hexagonal Cr$_{5}$Ge$_{3}$C (space group P6$_{3}$/mcm) was studied in PBEsol, where its unit-cell volume (18 atoms) equals 208.5 Å³.
Within PBE+D3(BJ), monoclinic Pt$_{2}$SSe$_{3}$ (space group Pm) is found to have a unit-cell volume of 115.1 Å³ and a number of atoms in the cell of 6.
RbGeIO6 (space group P312) was studied in HSE06, where its unit-cell volume (9 atoms) equals 141.5 Å³.
rhombohedral Mo$_{3}$N$_{2}$ (space group R-3m) was studied in vdW-DF-cx, where its unit-cell volume (hexagonal axes, Z = 3) equals 166.3 Å³.
Within LDA, epsilon-TiH2 (space group I4/mmm) is found to have a unit-cell volume (6 atoms) of 40.92 Å³.
orthorhombic Ga$_{5}$SbAs$_{6}$ (space group Pmm2) was studied in GFN1-xTB (tight binding), where its unit-cell volume equals 298.3 Å³, its number of atoms in the cell equals 12 and its volume per atom equals 24.86 Å³.
Within r²SCAN+rVV10, orthorhombic Y$_{2}$Te$_{2}$S (space group Pbcn) is found to have a unit-cell volume of 616.4 Å³ and a number of formula units Z of 4.
orthorhombic AgC$_{3}$ON$_{3}$ (space group Pbca) was studied in r²SCAN+rVV10, where its unit-cell volume (Z = 8) equals 896.6 Å³.
AlB2-type magnesium diboride (space group P6/mmm) was studied in PET-OMAD-S (machine-learned potential), where its unit-cell volume (3 atoms) equals 28.44 Å³ and its volume per atom equals 9.479 Å³.
Within r2SCAN, monoclinic Sc$_{2}$Co$_{7}$ (space group C2/m) is found to have a unit-cell volume (18 atoms) of 232.9 Å³.
Within OFR2, InGa3As2P2 (space group Pmm2) is found to have a unit-cell volume of 179.5 Å³ and a number of formula units Z of 1.
cubic Ni$_{3}$PdC (space group Pm-3m) was studied in HISS, where its unit-cell volume (Z = 1) equals 52.58 Å³.
monoclinic Ni$_{2}$Fe$_{2}$Co$_{2}$Pd (space group Pm) was studied in PBEsol, where its unit-cell volume (Z = 2) equals 159.2 Å³ and its volume per atom equals 11.37 Å³.
monoclinic Rh$_{4}$Pt$_{3}$Cu (space group C2/m) was studied in r2SCAN, where its unit-cell volume equals 225.3 Å³ and its number of atoms in the cell equals 16.
PtP2 (space group P-3m1) was studied in PBE+D3(BJ), where its unit-cell volume (Z = 1) equals 43.37 Å³.
Within PBE, tetragonal perovskite SrTaNO$_{2}$ is found to have a unit-cell volume (Z = 4) of 263.0 Å³.
Within PBEsol, tetragonal Zr$_{2}$Ru (space group I4/mmm) is found to have a unit-cell volume (Z = 2) of 110.7 Å³.
rhombohedral ScThN$_{2}$ (space group R-3m) was studied in r2SCAN, where its unit-cell volume (hexagonal axes) equals 172.7 Å³ and its number of atoms in the cell equals 12.
monoclinic Cu$_{2}$ZrSe$_{3}$ (space group P2$_{1}$/m) was studied in r²SCAN+D3(BJ), where its unit-cell volume (12 atoms) equals 257.2 Å³.
Within r²SCAN+SOC, tetragonal HfW$_{3}$ (space group P4/mmm) is found to have a unit-cell volume (Z = 1) of 67.41 Å³ and a volume per atom of 16.85 Å³.
Within r2SCAN, trigonal NbW$_{3}$VC$_{5}$ (space group P3m1) is found to have a unit-cell volume of 104.1 Å³ and a number of formula units Z of 1.
Within r²SCAN+rVV10, Ru2Si3 (space group Pbcn) is found to have a unit-cell volume of 546.0 Å³, a number of formula units Z of 8 and a volume per atom of 13.65 Å³.
tetragonal SrNi$_{2}$P$_{4}$ (space group I4/mmm) was studied in r2SCAN, where its unit-cell volume (14 atoms) equals 236.5 Å³.
Within r2SCAN, monoclinic Sr$_{3}$VSb$_{3}$ (space group P2$_{1}$/c) is found to have a unit-cell volume of 1950 Å³ and a number of formula units Z of 8.